Computed values

Q: What does r2SCAN give for orthorhombic N4 Tb3 Y1 [#65]?
A: The volume is 14.9 Å3/atom.

Q: What does r2SCAN give for rhombohedral Al1 Rh4 Si3 [#146]?
A: The electron-phonon coupling parameter λ_ep is 0.72, the proportion of the total e-ph coupling strength λ carried by the three lowest-lying branches is 31 %, the superconducting critical temperature T_c is 5.8 K, the superconducting critical temperature T_c (anisotropic calculation) is 6.5 K, the McMillan superconducting critical temperature is 6.3 K and the critical temperature T_c estimated with the Allen–Dynes equation is 6.5 K.

Q: What does r2SCAN give for tetragonal Pd3 Ta1 Zn2 [#123]?
A: The mean Bader charge on tantalum atoms is 1.03 e, the mean Bader charge on palladium atoms is -0.64 e and the mean Bader charge on zinc atoms is 0.44 e.

Q: What does r2SCAN give for orthorhombic Ag11 Sr3 [#71]?
A: The shortest Ag–Ag bond length is 2.77 Å and the Sr–Ag nearest-neighbor distance is 3.24 Å.

Task: estimate the r2SCAN result for tetragonal Ga2 Pd1 Rh1 Sr1 [#119].
Answer: DOS at E_F 0.38 per eV per atom

Q: What does phonons at Γ and the response to a field (r²SCAN) give for orthorhombic Li1 N3 Zr2 [#63]?
A: The static permittivity entered in the AMSET transport calculation is 24.0 and the effective POP energy is 79 meV.

Task: estimate the HSE06 + SOC result for mobile holes (h⁺) in orthorhombic Cu3 Nb1 S2 Se2 [#35].
Answer: thermopower at 900 K for a doping level of 1e+18 cm⁻³ 706 μV K⁻¹, thermopower at 900 K for a doping level of 1e+19 cm⁻³ 508 μV K⁻¹, thermopower at 900 K for a doping level of 1e+20 cm⁻³ 318 μV K⁻¹ and thermopower at 900 K for a doping level of 1e+21 cm⁻³ 150 μV K⁻¹

Task: estimate the r²SCAN+rVV10 result for triclinic S3 Sb3 Se1 [#2].
Answer: V_zz at the Se nucleus -35.9 ×10²¹ V/m² and Se quadrupolar asymmetry parameter η_Q 0.25

Q: What does r2SCAN give for monoclinic Ca2 O2 S2 Sn1 [#12]?
A: The average vibrational frequency of the calcium atoms is 198 cm^-1, the average vibrational frequency of the tin atoms is 163 cm^-1, the average vibrational frequency of the oxygen atoms is 421 cm^-1 and the average vibrational frequency of the sulfur atoms is 206 cm^-1.

Q: What does r²SCAN+rVV10 give for MgCdSe2 [P3m1] (at 300 K)?
A: The median mean free path (MFP) of heat-conducting phonons is 60 nm, the median group speed of heat-conducting phonon modes is 1.7 km/s and the median relaxation time τ of the heat carriers is 34 ps.

Q: What does WC give for rhombohedral O6 Sb1 Sc1 Zn2 [#146] (remark: doubtful)?
A: The hole effective mass (harmonic mean over directions) is 3.657 m_0.

Q: What does r2SCAN give for Sc4RhIr [C2/c]?
A: The mean Bader charge on scandium atoms is 1.39 e, the mean Bader charge on rhodium atoms is -2.27 e and the mean Bader charge on iridium atoms is -3.27 e.

Task: estimate the r²SCAN + SOC result for cubic Fe2 Zn11 [#217].
Answer: spin magnetization 0.26 T

Task: estimate the r2SCAN result for monoclinic F7 Ir1 Y1 [#14].
Answer: C44 54.0 GPa, C55 45.5 GPa, C66 38.2 GPa, C15 21.6 GPa, C25 -17.2 GPa and C35 -1.4 GPa

Task: estimate the HSE12s+SOC result for the (110) surface of Ga2AsBi [I-42d] (14.9 Å film).
Answer: calculated minimum direct energy gap 0.588 eV

Q: What does r2SCAN give for orthorhombic H2 O2 Sr1 [#62]?
A: The m_h* (∥ b) is 2.6 m_0 and the c-axis hole effective mass is 3.1 m_0.